Simulation summary

compound & space group & theory & result \\
\hline
Mg$_{4}$Ag$_{2}$ZnGa$_{2}$ & #2 & r²SCAN & unscreened intraband plasma energy 5.44 eV; lowest principal unscreened plasma frequency 4.89 eV; lowest volume plasmon energy E$_{p}$ 11.41 eV; localized surface plasmon resonance quality factor −ε$_{1}$/ε$_{2}$ at 633 nm 0.66; solar absorptivity of the opaque material 24 %; light transmittance τ$_{v}$ of a 10 nm layer 13 % \\
NiRhPt & #107 & r²SCAN & unscreened intraband plasma energy 6.87 eV; lowest principal unscreened plasma frequency 5.78 eV; lowest volume plasmon energy E$_{p}$ 23.47 eV; localized surface plasmon resonance quality factor −ε$_{1}$/ε$_{2}$ at 633 nm 0.68; solar absorptivity of the opaque material 24 %; light transmittance τ$_{v}$ of a 10 nm layer 15 % \\
La$_{2}$Ni$_{3}$ & #64 & r²SCAN & unscreened intraband plasma energy 2.89 eV; lowest principal unscreened plasma frequency 2.70 eV; lowest volume plasmon energy E$_{p}$ 9.24 eV; localized surface plasmon resonance quality factor −ε$_{1}$/ε$_{2}$ at 633 nm 0.11; solar absorptivity of the opaque material 40 %; light transmittance τ$_{v}$ of a 10 nm layer 19 % \\
LaCuGa$_{2}$Si & #44 & r²SCAN & unscreened intraband plasma energy 3.72 eV; lowest principal unscreened plasma frequency 2.88 eV; lowest volume plasmon energy E$_{p}$ 14.11 eV; solar absorptivity of the opaque material 40 %; light transmittance τ$_{v}$ of a 10 nm layer 18 %; bandwidth of hyperbolic dispersion 0.00 eV \\